Calculated properties

Crystal, Symmetry, Theory, Remark, Magnetic moment [μB/formula unit]
CoPtPdNi, Pm, PBE, another spin order may be lower, 3.32